DFT results

Calculations on a native N interstitial (Nᵢ) in orthorhombic Ga₂AlN₃ (gallium aluminum nitride) [Imm2, No. 44] (in the growth that favours it most) with r2SCAN with HSE06 band edges yield a formation energy with Fermi level at valence band top (charge +3) of 3.42 eV, a formation energy with Fermi level at valence band top (charge +2) of 3.19 eV, a formation energy with Fermi level at valence band top (charge +1) of 3.60 eV, a formation energy with Fermi level at valence band top (charge 0) of 5.96 eV and a formation energy with Fermi level at valence band top (charge -1) of 8.60 eV.